First-principles data

ScHo2Na3Se6 in C2/m was studied in r²SCAN+rVV10, where its ΔE_f equals -1.94 eV atom⁻¹.

LuTa3O9 in Pnma was studied in r2SCAN, where its ΔE_f equals -3.27 eV atom⁻¹.

TiNiC2 in P4/nmm was studied in PET-OMat-S (machine-learned potential), where its ΔE_f equals -0.16 eV atom⁻¹.

Within r2SCAN, Ti5GaSb3 in P63/mcm is found to have a ΔE_f of -0.62 eV atom⁻¹.

Within r²SCAN+U, Ce2Tl5Br12 in C2/m is found to have a ΔE_f of -1.42 eV atom⁻¹.

Within PBEsol, Mo3In in Pm-3n is found to have a ΔE_f of 0.14 eV atom⁻¹.

IrAgCa2O6 in P1 was studied in r2SCAN, where its ΔE_f equals -1.66 eV atom⁻¹.

Within r2SCAN, WTa2HfC4 in P2/m is found to have a ΔE_f of -0.63 eV atom⁻¹.

Y2Te2Se in R-3m was studied in optB86b-vdW, where its ΔE_f equals -1.54 eV atom⁻¹.

Ag2Cs3Br2Cl3 in I4/mmm was studied in r²SCAN+rVV10, where its ΔE_f equals -1.54 eV atom⁻¹.

Al2ZnAu2CuSc2 in P-4m2 was studied in r2SCAN, where its ΔE_f equals -0.59 eV atom⁻¹.

Within r2SCAN, CoCuBa2N2 in P21/c is found to have a ΔE_f of -0.52 eV atom⁻¹.

Within r²SCAN+rVV10, TmNa3I6 in C2 is found to have a ΔE_f of -1.51 eV atom⁻¹.

Within r2SCAN, V4Pt in R-3m is found to have a ΔE_f of -0.32 eV atom⁻¹.

Within PBEsol, SnInAuPd2 in P3m1 is found to have a ΔE_f of -0.42 eV atom⁻¹.

Within r2SCAN, GdKO2 in R-3m is found to have a ΔE_f of -2.92 eV atom⁻¹.

Ag3Pt5 in Amm2 was studied in PBEsol, where its ΔE_f equals -0.01 eV atom⁻¹.

Ag2ZnSc in P4mm was studied in LDA, where its ΔE_f equals -0.21 eV atom⁻¹.

FeMg3O4 in Pm-3m was studied in r2SCAN, where its ΔE_f equals -2.52 eV atom⁻¹.

AlIrCoY2 in Imm2 was studied in r2SCAN, where its ΔE_f equals -0.63 eV atom⁻¹.

Within PBEsol, Na3TaSe3S in Cm is found to have a ΔE_f of -0.94 eV atom⁻¹.

Within r2SCAN, Sc3ON2 in Immm is found to have a ΔE_f of -2.60 eV atom⁻¹.

Cu4LiNi7 in Pmm2 was studied in r2SCAN (remark: doubtful: it includes the strain energy of another functional's geometry), where its ΔE_f equals 0.03 eV atom⁻¹.

WMoO4 in P-1 was studied in r2SCAN, where its ΔE_f equals -2.12 eV atom⁻¹.